Q: What does PET-OMAD-S (machine-learned potential) give for Bi$_{2}$Se$_{2}$Te (Immm)?
A: The unit cell volume is 337.1 Å³ and the number of formula units Z is 2.

Task: estimate the r²SCAN result for RbMg$_{4}$Sb$_{3}$ (P4/mmm).
Answer: unit-cell volume (8 atoms) 250.8 Å³

Task: estimate the PET-MAD-S 1.6 (machine-learned potential) result for Ta$_{2}$TiC$_{3}$ (I4/mmm).
Answer: conventional cell volume 129.9 Å³, number of formula units Z 2 and volume per atom 10.82 Å³

Q: What does PET-OMat-S (machine-learned potential) give for PtSi$_{3}$P$_{2}$ (P1)?
A: The unit cell volume is 208.2 Å³ and the number of formula units Z is 2.

Task: estimate the r2SCANh result for Zn$_{16}$Ti$_{7}$SiO$_{32}$ (C2/m).
Answer: unit cell volume 1185 Å³ and number of atoms in the cell 112

Q: What does r²SCAN give for Na$_{6}$CuPt$_{2}$O$_{6}$ (Immm)?
A: The volume of the conventional unit cell (Z = 2) is 401.1 Å³ and the volume per atom is 13.37 Å³.

Task: estimate the GFN1-xTB (tight binding) result for ordered Sn$_{0.2}$Si$_{0.8}$C (Cm).
Answer: unit-cell volume 233.1 Å³ and number of atoms in the cell 20

Q: What does r²SCAN give for FeCoPd$_{3}$Ge$_{3}$ (P-31m)?
A: The unit cell volume (Z = 2) is 225.4 Å³.

Task: estimate the r2SCAN+rVV10 result for Cs$_{2}$Ag$_{3}$F$_{6}$ (C2/m).
Answer: unit cell volume 397.1 Å³ and number of formula units Z 2

Q: What does r²SCAN give for SrCuZnF$_{7}$ (Imma)?
A: The conventional cell volume is 546.4 Å³ and the number of atoms in the cell is 40.

Task: estimate the LDA result for ordered InAs$_{0.75}$P$_{0.25}$ (Cm).
Answer: conventional cell volume 430.8 Å³ and number of atoms in the cell 16

Task: estimate the r2SCAN+rVV10 result for RbLi2InCl6 (R-3).
Answer: unit-cell volume (hexagonal axes) 815.7 Å³ and number of formula units Z 3